Mn2PtTe3I2 (P63/mmc), transition: Néel
functional: r²SCAN linear response
Néel temperature in the mean-field approximation (linear response): 299 K
θCW (linear response): -314 K
spin-wave bandwidth (linear response): 32 meV
spin-wave speed c from linear-response exchange parameters: 9.4 km s⁻¹

CsFeO2 (I-42d), transition: Néel
functional: r²SCAN+U linear response
Néel temperature in the mean-field approximation (linear response): 1270 K
θCW (linear response): -1231 K
spin-wave bandwidth (linear response): 141 meV
spin-wave speed c from linear-response exchange parameters: 45.0 km s⁻¹

rock-salt CoO (Fm-3m)
functional: r²SCAN linear response, mean field
Néel temperature in the mean-field approximation (linear response): 490 K

Na5Mn5P4N (P4/n), transition: Néel
functional: r²SCAN linear response
Néel temperature in the mean-field approximation (linear response): 1494 K
θCW (linear response): -3145 K
spin-wave bandwidth (linear response): 184 meV